DFT results

| Crystal | Method | VBO (AlN relative to Si2N2O) [eV] | CBO (AlN relative to Si2N2O) [eV] |
|---|---|---|---|
| AlN (10-10) on top of Si2N2O (010), lattice match 4 | r2SCAN+rVV10 with HSE06 band edges | 0.170 | -0.836 |